SOGGA11 predicts that BeMg3S4 [I-42m] has a cell volume V of 331.6 Å³, a number of atoms in the cell of 16 and a volume per atom of 20.73 Å³. DFT (PBEsol) gives AlNbO4 [I-4m2] a unit cell volume of 136.9 Å³ and a number of formula units Z of 2. DFT-LDA predicts that Zr3NiIn2 [P-3m1] has a conventional cell volume of 115.7 Å³ and a number of formula units Z of 1. PET-OMat-S (machine-learned potential) predicts that MgZn3Se4 [P-4m2] has a cell volume V (8 atoms) of 195.5 Å³. SevenNet-0 (machine-learned potential) gives WMoRu5Ag [Amm2] a cell volume V (Z = 2) of 242.4 Å³ and a volume per atom of 15.15 Å³. DFT (r2SCAN) gives Y2RhSb [P21/m] a volume of the conventional unit cell of 196.5 Å³, a number of atoms in the cell of 8 and a volume per atom of 24.56 Å³. PET-OMAD-S (machine-learned potential) predicts that L12 Au3Cu has a volume of the conventional unit cell of 62.53 Å³ and a number of formula units Z of 1. DFT (PBEsol) predicts that wurtzite MgTe has a unit cell volume of 133.6 Å³, a number of formula units Z of 2 and a volume per atom of 33.41 Å³. DFT (r2SCAN) gives CaGe2 [I4/mmm] a volume of the unit cell (Z = 2) of 150.6 Å³ and a volume per atom of 25.10 Å³. DFT (PBEsol) predicts that Pd2CoNiGe2 [P-6m2] has a conventional cell volume (6 atoms) of 77.65 Å³. PET-OMAD-S (machine-learned potential) gives PtK2 [Fm-3m] a unit cell volume of 418.7 Å³ and a number of atoms in the cell of 12. PBEsol+D3 predicts that MgCd3SeTe2S [Pm] has a unit cell volume (8 atoms) of 233.6 Å³.